Computed values

When ScNiSn3 (space group Cmmm) is calculated with DFT (r2SCAN), the interband ε2 (3 eV) is 16 and the interband ε2 (5 eV) is 8.5.
When tetragonal Ta$_{3}$Se$_{2}$ (space group I4/mmm) is calculated with DFT (PBEsol), the formation energy is -0.53 eV/atom.
When conduction-band electrons in monoclinic Ba$_{3}$MoO$_{6}$ (space group C2/m) is calculated with HSE06 + SOC, the Seebeck coefficient at 600 K (doping 1e+18 per cm³) is -636 μV/K, the Seebeck coefficient at 600 K (doping 1e+19 per cm³) is -439 μV/K, the Seebeck coefficient at 600 K (doping 1e+20 per cm³) is -255 μV/K and the Seebeck coefficient at 600 K (doping 1e+21 per cm³) is -109 μV/K.
When CuAlSnTe4 (space group I-4) is calculated with DFT (r2SCAN), the volume is 31.7 Å³/atom.
When tetragonal Cu$_{7}$Ag$_{2}$ (space group I4/mmm) is calculated with DFT (r2SCAN), the reflectance (450 nm) is 63 %, the reflectance (550 nm) is 69 %, the reflectance (633 nm) is 77 % and the reflectance (650 nm) is 79 %.
We ran DFT (r2SCAN) on monoclinic K$_{2}$Cu$_{2}$MgSe$_{4}$ (space group C2/m) and found that its mean Bader charge (K) is 0.80 e, its mean Bader charge (Cu) is 0.46 e, its mean Bader charge (Mg) is 1.68 e and its mean Bader charge (Se) is -1.05 e.
We ran r2SCAN with HSE06 band edges on Zr on La's site in La3Mo4O16F (space group P-1) (site 2i at 0.22 0.72 0.38) (remark: further charges may be stable) and found that its emission width at 300 K (hole capture at charge 0) is 0.75 eV.
When hole-type charge carriers in BaHfSi3O9 (space group P-6c2) is calculated with HSE06 + SOC, the Seebeck coefficient at 600 K (doping 1e+18 per cm³) is 764 μV/K, the Seebeck coefficient at 600 K (doping 1e+19 per cm³) is 565 μV/K, the Seebeck coefficient at 600 K (doping 1e+20 per cm³) is 367 μV/K and the Seebeck coefficient at 600 K (doping 1e+21 per cm³) is 172 μV/K.
When LaLu3Ag4O4 (space group I4mm) is calculated with DFT (PBEsol) (remark: doubtful: the cell and its end members may not have kept one structure), the energy of mixing from LaAgO and LuAgO in the P4/nmm structure is 9.026 meV/atom.
We ran DFT (r2SCAN) on orthorhombic MnCoP (001) (space group Pnma) (top layer Mn, then P) and found that its surface energy is 1.98 J/m2.
We ran r2SCAN+rVV10 on monoclinic MgPaBr$_{6}$ (space group C2/m) and found that its nearest neighbours (Mg–Br) is 2.66 Å and its nearest neighbours (Pa–Br) is 2.77 Å.
We ran hybrid DFT (HSE06) on tetragonal CoAl$_{5}$ (space group P4/mmm) and found that its calculated band gap is 0.00 eV.
We ran r2SCAN+D3(BJ) on monoclinic C$_{2}$H$_{8}$N$_{2}$ (space group P2$_{1}$/c) (at 2 GPa) and found that its calculated smallest direct gap is 5.055 eV.
We ran DFT (PBEsol) on cubic Pd$_{2}$AuTl (space group Pm$\bar{3}$m) and found that its calculated band gap is 0.00 eV.
We ran DFT (r2SCAN) on monoclinic NaInGe$_{2}$O$_{6}$ (11$\bar{1}$) (space group C2/c) (top layer NaO, then Ge) and found that its surface energy is 0.95 J/m2.
We ran optB88-vdW on orthorhombic Ta$_{3}$W$_{2}$Ti (space group Cmm2) and found that its density of states within about 0.2 eV of the Fermi level is 1.190 states/eV per atom.
We ran r2SCAN+U on rhombohedral SrMn(SO$_{4}$)$_{2}$ (space group R$\bar{3}$) and found that its magnetisation is 0.40 T.
When a Zr/AlP(110) Schottky contact is calculated with DFT (r2SCAN), the interface energy is -0.90 J/m².
When orthorhombic LaRu$_{2}$RhB$_{2}$ (space group Cmmm) is calculated with DFT (r2SCAN), the nearest neighbours (Ru–B) is 2.19 Å, the nearest neighbours (Rh–B) is 2.24 Å and the nearest neighbours (La–La) is 3.01 Å.
When hexagonal Nb$_{5}$N$_{6}$ (0001) (space group P6$_{3}$/mcm) is calculated with DFT (r2SCAN), the surface energy is 2.26 J/m2.
When orthorhombic Cu$_{3}$VSe$_{2}$S$_{2}$ (space group Cmm2) is calculated with DFT (r2SCAN), the isochoric specific heat at 298 K is 0.390 J/(g K).
We ran SevenNet-l3i5 (machine-learned potential) on cubic Fe$_{3}$Ge (space group Pm$\bar{3}$m) and found that its lowest optical phonon at the zone centre (negative if imaginary) is 122.1 cm⁻¹.
When monoclinic CsK$_{3}$Mg$_{2}$Sn$_{2}$ (space group Pm) is calculated with r2SCAN + SOC, the valence spin splitting is 1 meV, the conduction spin splitting is 8 meV and the conduction spin splitting coefficient α is 0.39 eV Å.
We ran hybrid DFT (HSE06) on CsNaMnSe3 (space group P21/m) and found that its calculated band gap is 0.00 eV.